First-principles data

rev-vdW-DF2 run on trifluoroarsine (R3m) finished: theoretical density = 3.15 g/cm3, decomposition energy ΔEd (compound minus competing phases) = 15 meV atom⁻¹
r²SCAN run on CoO₆SbSr₂ (P1̄) finished: theoretical density = 6.06 g/cm3, decomposition energy ΔEd (compound minus competing phases) = 28 meV atom⁻¹, cohesive energy (E_coh) = 5.02 eV atom⁻¹
r2SCAN+rVV10 run on Tl2Ag2TeS (P21/m) finished: theoretical density = 8.75 g/cm3, decomposition energy ΔEd (compound minus competing phases) = 11 meV atom⁻¹, cohesive energy (E_coh) = 3.02 eV atom⁻¹
r²SCAN run on Al₂Ir₂La (I4/mmm) finished: theoretical density = 10.14 g/cm3, decomposition energy ΔEd (compound minus competing phases) = 37 meV atom⁻¹, cohesive energy (E_coh) = 6.00 eV atom⁻¹, D(EF) = 0.54 per eV per atom
r2SCAN+U run on potassium monoferrite (P6₃22) finished: theoretical density = 3.26 g/cm3, decomposition energy ΔEd (compound minus competing phases) = 107 meV atom⁻¹
r2SCAN+rVV10 run on KAg2PS4 (I-42m) finished: theoretical density = 3.89 g/cm3, decomposition energy ΔEd (compound minus competing phases) = -27 meV atom⁻¹, cohesive energy (E_coh) = 3.48 eV atom⁻¹
r²SCAN run on B₂C₂Ti₂V (R3m) finished: theoretical density = 5.01 g/cm3, decomposition energy ΔEd (compound minus competing phases) = 45 meV atom⁻¹, cohesive energy (E_coh) = 6.84 eV atom⁻¹, D(EF) = 0.44 per eV per atom
PBE run on wurtzite baria finished: theoretical density = 4.84 g/cm3, decomposition energy ΔEd (compound minus competing phases) = 10 meV atom⁻¹, cohesive energy (E_coh) = 5.01 eV atom⁻¹ [experiment: BaO (rock salt, Fm-3m): density 5.992 g/cm³ (298 K, X-ray density), cohesive energy 235 kcal/mol]
PBE run on NaScSe₂ (Fd3̄m) finished: theoretical density = 4.05 g/cm3, decomposition energy ΔEd (compound minus competing phases) = 16 meV atom⁻¹, cohesive energy (E_coh) = 4.19 eV atom⁻¹
r2SCAN+U run on CoCu₂O₃ (Pmmn) finished: theoretical density = 6.38 g/cm3, decomposition energy ΔEd (compound minus competing phases) = 43 meV atom⁻¹
r²SCAN run on C₂Li₂Pd (Immm) finished: theoretical density = 3.45 g/cm3, decomposition energy ΔEd (compound minus competing phases) = 160 meV atom⁻¹, cohesive energy (E_coh) = 4.54 eV atom⁻¹, D(EF) = 0.09 per eV per atom
r2SCAN+D4 run on HgCH3Cl (P21/m) finished: theoretical density = 4.26 g/cm3, decomposition energy ΔEd (compound minus competing phases) = 110 meV atom⁻¹